DFT results

According to HSE06, In7S10 [R32] has an ε_∞ of 5.23, a refr. index of 2.29, an optical birefringence of 0.092, a reflectivity below the band gap of 0.153 and a clamped-ion polarisability of 62.4 Å³ per formula unit.
According to r2SCAN and r2SCAN+rVV10, ZnIn2Se2S2 [P1] has an ε_∞ of 6.23, an ionic dielectric constant of 3.37, a refr. index of 2.50, an optical birefringence of 0.036, a reflectivity below the band gap of 0.183 and a clamped-ion polarisability of 26.8 Å³ per formula unit.
At the HSE06 level, YP3O9 [P21/m] shows an ε_∞ of 2.38, a refr. index of 1.54, an optical birefringence of 0.022, a reflectivity below the band gap of 0.046 and a clamped-ion polarisability of 14.2 Å³ per formula unit.
At the r2SCAN and r2SCAN+rVV10 level, Ba2Ca2P2O [I4/mmm] shows an ε_∞ of 7.13, an ionic dielectric constant of 14.7, a refr. index of 2.67, an optical birefringence of 0.258, a reflectivity below the band gap of 0.207 and a clamped-ion polarisability of 28.5 Å³ per formula unit.
At the r2SCAN level, zircon-type ScVO4 shows an ε_∞ of 4.66, an ionic dielectric constant of 12.9, a refr. index of 2.16, an optical birefringence of 0.187, a reflectivity below the band gap of 0.135 and a clamped-ion polarisability of 9.22 Å³ per formula unit.
According to r2SCAN and r2SCAN+rVV10, CdAlAsSe [R3m] has an ε_∞ of 7.42, an ionic dielectric constant of 2.76, a refr. index of 2.72, an optical birefringence of 0.078, a reflectivity below the band gap of 0.214 and a clamped-ion polarisability of 16.3 Å³ per formula unit.
At the HSE06 level, Mg2SnVO6 [P1] shows an ε_∞ of 4.25, a refr. index of 2.06, an optical birefringence of 0.054, a reflectivity below the band gap of 0.120 and a clamped-ion polarisability of 13.0 Å³ per formula unit.
At the r2SCAN level, ErCuS2 [Pnma] shows an ε_∞ of 7.12, an ionic dielectric constant of 7.29, a refr. index of 2.67, an optical birefringence of 0.175, a reflectivity below the band gap of 0.207 and a clamped-ion polarisability of 12.9 Å³ per formula unit.
At the r2SCAN and r2SCAN+rVV10 level, Ba2Sr3CaS6 [C2/m] shows an ε_∞ of 4.41, an ionic dielectric constant of 7.71, a refr. index of 2.10, an optical birefringence of 0.002, a reflectivity below the band gap of 0.126 and a clamped-ion polarisability of 43.2 Å³ per formula unit.
At the r2SCAN and r2SCAN+rVV10 level, Bi5O7I [C2/m] (remark: has imaginary modes) shows an ε_∞ of 5.82, a refr. index of 2.41, an optical birefringence of 0.164, a reflectivity below the band gap of 0.171, a clamped-ion polarisability of 35.8 Å³ per formula unit and a frequency of the highest polar LO mode of 624 1/cm.
According to HSE06, Sc4C3 [I-43d] has an ε_∞ of 13.6, a refr. index of 3.69, an optical birefringence of 0.000, a reflectivity below the band gap of 0.329 and a clamped-ion polarisability of 18.0 Å³ per formula unit.
At the HSE06 level, InAlN2 [I-42d] shows an ε_∞ of 5.32, a refr. index of 2.31, an optical birefringence of 0.032, a reflectivity below the band gap of 0.156 and a clamped-ion polarisability of 7.17 Å³ per formula unit.
According to HSE06, CuSeO3 [P-1] has an ε_∞ of 3.56, a refr. index of 1.89, an optical birefringence of 0.179, a reflectivity below the band gap of 0.094 and a clamped-ion polarisability of 7.44 Å³ per formula unit.
According to r2SCAN and r2SCAN+rVV10, CaY2Se2S2 [P2/m] has an ε_∞ of 5.46, an ionic dielectric constant of 7.46, a refr. index of 2.34, an optical birefringence of 0.191, a reflectivity below the band gap of 0.161 and a clamped-ion polarisability of 26.6 Å³ per formula unit.
At the HSE06 level, Na2BaSi2O6 [P21] shows an ε_∞ of 2.54, a refr. index of 1.59, an optical birefringence of 0.020, a reflectivity below the band gap of 0.053 and a clamped-ion polarisability of 12.5 Å³ per formula unit.
According to HSE06, BaZnAlF7 [P21/c] has an ε_∞ of 2.22, a refr. index of 1.49, an optical birefringence of 0.019, a reflectivity below the band gap of 0.039 and a clamped-ion polarisability of 8.71 Å³ per formula unit.
At the HSE06 level, BiBr3 [C2/m] shows an ε_∞ of 4.49, a refr. index of 2.12, an optical birefringence of 0.246, a reflectivity below the band gap of 0.129 and a clamped-ion polarisability of 18.1 Å³ per formula unit.
At the HSE06 level, high-temperature cubic RbClO4 shows an ε_∞ of 2.04, a refr. index of 1.43, an optical birefringence of 0.000, a reflectivity below the band gap of 0.031 and a clamped-ion polarisability of 6.77 Å³ per formula unit. Measurements on RbClO4 (orthorhombic) find a refractive index of 1.4701 (at 589 nm, single value).
According to HSE06, La2CuMnO6 [C2/m] has an ε_∞ of 5.75, a refr. index of 2.40, an optical birefringence of 0.088, a reflectivity below the band gap of 0.169 and a clamped-ion polarisability of 17.3 Å³ per formula unit.
At the r2SCAN and r2SCAN+rVV10 level, ZrTiS6 [Pm] shows an ε_∞ of 8.22, an ionic dielectric constant of 3.69, a refr. index of 2.87, an optical birefringence of 0.784, a reflectivity below the band gap of 0.233 and a clamped-ion polarisability of 26.7 Å³ per formula unit.
According to r2SCAN, LaAlH6 [R-3m] (remark: has imaginary modes) has an ε_∞ of 5.54, a refr. index of 2.35, an optical birefringence of 0.033, a reflectivity below the band gap of 0.163, a clamped-ion polarisability of 11.1 Å³ per formula unit and a frequency of the highest polar LO mode of 1576 1/cm.
According to r2SCAN, MgSc2HfS6 [R3] has an ε_∞ of 7.09, an ionic dielectric constant of 13.8, a refr. index of 2.66, an optical birefringence of 0.026, a reflectivity below the band gap of 0.206 and a clamped-ion polarisability of 33.6 Å³ per formula unit.
According to HSE06, double perovskite LiLa2TaO6 has an ε_∞ of 4.16, a refr. index of 2.04, an optical birefringence of 0.040, a reflectivity below the band gap of 0.117 and a clamped-ion polarisability of 15.8 Å³ per formula unit.
According to HSE06, Lu6UO12 [R-3] has an ε_∞ of 3.97, a refr. index of 1.99, an optical birefringence of 0.049, a reflectivity below the band gap of 0.110 and a clamped-ion polarisability of 30.1 Å³ per formula unit.